With r2SCAN, we obtain for tetragonal PuSe2 (P4/nmm, #129) a calculated density of 9.30 g/cc.
With r2SCAN, we obtain for cubic BaTiO3 ((001) biaxial strain, ε = -2.4%) a calculated density of 6.248 g/cc, an avg. NN distance r_NN of 2.129 Å, a shortest center-to-vertex distance in the O coordination polyhedron of 1.951 Å, a maximum distance from O to its first-shell neighbors of 2.036 Å and a strain along the (001) plane normal of 1.841 %. Measurements on unstrained BaTiO3 (cubic, Pm-3m) find a density of 6.02 g/cm³.
Calculations on tetragonal Hf2PdAl2 (P4/mbm, #127) with r2SCAN yield a free-carrier plasma frequency of 2.25 eV, a Fermi-surface rms average of v_F of 3.13 ×10⁵ m/s, a figure of merit ρ_0λ of 33.9 ×10⁻¹⁶ Ω m², a lowest plasma frequency ω_p of 1.98 eV, a plasma frequency along the direction where it is highest of 2.72 eV and a figure of merit ρλ along the optimal transport axis of 25.3 ×10⁻¹⁶ Ω m².
Calculations on a disordered solid solution of Zr0.5Ta0.5C (Fm-3m, #225) with r2SCAN yield a mean first-shell distance R for Zr–C pairs of 2.32 Å and a mean first-shell distance R for Ta–C pairs of 2.26 Å.
With r2SCAN, we obtain for Mg3CdTe3S (R3m) an average ε_∞ of 5.260, a direction-averaged n(0) of 2.293 and an extraordinary minus ordinary refractive index of -0.046.
Calculations on monoclinic BaVS3 (Cc, #9) (temperature: 300 K) with r2SCAN yield a median speed of heat-carrying phonons along the lowest-κ direction of 1.4 km s⁻¹ and a median lifetime of the phonons responsible for heat conduction along the hardest heat-flow direction of 6.7 ps.
With PBE, we obtain for cubic Mg2Ge a length of lattice vector a of 6.420 Å. Experimentally, it has a = 6.392 Å (fluorite type (C1)).
With PBEsol, we obtain for trigonal AlSiCN (P3m1, #156) ((0001) biaxial strain, ε = +2.4%) a low-frequency dielectric constant of 10.4.
Calculations on tetragonal SrLa2SnN (P4/mmm, #123) with r²SCAN+rVV10 yield a CIELAB lightness of 68, a color coordinate a* of 2, a CIELAB b* of -7 and a chroma C* of 7.
With HSE06+D3, we obtain for orthorhombic N3Cl (Cmc2_1, #36) (at 4 GPa) an atomic volume of 14.4 A^3/atom.
Calculations on orthorhombic Cr2CoC (Pnma, #62) with r2SCAN yield a free-carrier plasma frequency of 1.23 eV, a Fermi-surface rms average of v_F of 1.32 ×10⁵ m/s, a figure of merit ρ_0λ of 46.6 ×10⁻¹⁶ Ω m², a lowest plasma frequency ω_p of 0.99 eV, a plasma frequency along the direction where it is highest of 1.38 eV and a figure of merit ρλ along the optimal transport axis of 37.0 ×10⁻¹⁶ Ω m².
Calculations on C4Cl3CoO4Si (R3) with HSE06+D3(BJ) yield a calculated band gap of 5.43 eV.
With r2SCAN, we obtain for cubic FeRuRhSn (F-43m, #216) a magnitude of m_s(Fe) with SOC of 3.40 Bohr magnetons, a magnitude of m_s(Ru) with SOC of 0.85 Bohr magnetons, a magnitude of m_s(Rh) with SOC of 0.52 Bohr magnetons and a total spin moment M_spin with spin–orbit coupling (SOC) of 4.68 μB per formula unit.
Calculations on YW4B (C2/m) with r2SCAN yield an atomic volume of 16.9 A^3/atom.
With r2SCAN, we obtain for triclinic NaSrP3O9 (P-1, #2) a pressure coefficient of the band gap dE_g/dP of 67.2 meV/GPa, a calculated band gap volume deformation potential of -3.34 eV, a calculated a_V (lowest direct gap) of -3.61 eV and a bulk modulus under hydrostatic loading of 49.7 GPa.
Calculations on monoclinic Ti2NbS6 (C2/m, #12) with r²SCAN+rVV10 yield a dip position in the reflection spectrum of 430 nm and a reflectivity at the dip of 19 %.
With PBEsol, we obtain for MnCoB2 (Pmn21) a heat of formation of -0.46 eV atom⁻¹.
Calculations on monoclinic Li4Pd3PtO8 (C2/m, #12) with r2SCAN yield an avg. Bader charge (Li) of 0.91 e, an avg. Bader charge (Pd) of 1.04 e, an avg. Bader charge (Pt) of 1.55 e and an avg. Bader charge (O) of -1.04 e.
Calculations on Li7Pb2 (P-3m1) with r2SCAN yield an ε_2^inter(0.5 eV) of 19, an ε_2^inter(0.75 eV) of 12, an ε_2^inter(1 eV) of 3.4, an ε_2^inter(1.25 eV) of 2.5, an ε_2^inter(1.5 eV) of 32 and an ε_2^inter(2 eV) of 11.
Calculations on cubic ScMnCuPt (F-43m, #216) with HISS yield a frequency of the lowest Γ-point optical mode (negative values denote imaginary frequencies) of 93.82 cm-1.
With r²SCAN+U, we obtain for orthorhombic Mn2CrNpO8 (Cmm2, #35) a calculated smallest direct gap of 0.93 eV and a calculated band gap including spin-orbit coupling of 0.79 eV.
Calculations on strontium monogermanide on silicon (100) with r2SCAN yield an interface energy per unit area of 0.52 J/m².
Calculations on a GaP0.6875Sb0.3125/germanium heterostructure, pseudomorphic on Ge(110) with HSE06+SOC (remark: this method failed a lab check: barrier for electrons) yield a band offset CBM(Ge) − CBM(GaP0.6875Sb0.3125) of -0.343 eV.
With r²SCAN+SOC, we obtain for Cu2MgSnS4 (I-42m) (remark: The undoped crystal's own electrons and holes change the coefficient by 10 μV/K or more up to 10¹⁸ per cm³ at 600 K and up to 10¹⁹ at 900 K, and the second set's often at heavier doping and lower temperature too. Those values, of which some even have their sign reversed, hang on the gap, and on giving electrons and holes the same relaxation time. r2SCAN usually makes a gap too narrow. HSE06 gives these bands a gap of 1.47 eV) an intrinsic σ/τ along the a axis at 300 K of 1.4e-05 ×10¹⁸ per Ω m s, an intrinsic σ/τ along the a axis at 600 K of 0.015 ×10¹⁸ per Ω m s, an intrinsic σ/τ along the a axis at 900 K of 0.20 ×10¹⁸ per Ω m s, a σ_cc/τ at zero doping and T = 300 K of 1.4e-05 ×10¹⁸ per Ω m s, a σ_cc/τ at zero doping and T = 600 K of 0.015 ×10¹⁸ per Ω m s and a σ_cc/τ at zero doping and T = 900 K of 0.20 ×10¹⁸ per Ω m s.
Calculations on rhombohedral CaAg2Au9 (R-3m, #166) with r2SCAN yield an average imaginary part of the interband relative permittivity (800–2500 nm) of 24.
With HSE06, we obtain for BiAlTe3 (P21/m) an atomic volume of 38.0 A^3/atom.
Calculations on electron self-trapping in tetragonal AgMg2AlSe4 (I-42m, #121) with r²SCAN+rVV10 (remark: no self-trapped carrier was found) yield a self-trapping energy of 0.00 eV.
Calculations on Ge25As17Te14Se44 glass with r²SCAN+rVV10 (remark: a learned potential made the glass; this method failed its lab check; its conductivities tend to be low) yield a thermal conductivity (Allen-Feldman, 300 K) of 0.144 W/m·K and a thermal diffusivity at 300 K of 0.112 mm²/s.
Calculations on monoclinic K2Mo3O10 (C2/c, #15) with B3LYP yield a calculated smallest direct gap of 5.25 eV.
Calculations on holes in Cu3GaAl2Se6 (C2) with HSE06+SOC yield a Seebeck coefficient (1e+18 cm⁻³ doping, 300 K) of 471 uV/K, a Seebeck coefficient (1e+19 cm⁻³ doping, 300 K) of 286 uV/K, a Seebeck coefficient (1e+20 cm⁻³ doping, 300 K) of 146 uV/K and a Seebeck coefficient (1e+21 cm⁻³ doping, 300 K) of 55 uV/K.
Calculations on tetragonal Sr2As (I4/mmm, #139) with r²SCAN+rVV10 yield a heat of formation of -1.06 eV atom⁻¹.
With r2SCAN, we obtain for a (111)-oriented surface of monoclinic PdIn16Ge7S32 (C2/m, #12) (remark: perhaps lowered by a distortion) a surface energy per unit area of 0.25 J/m².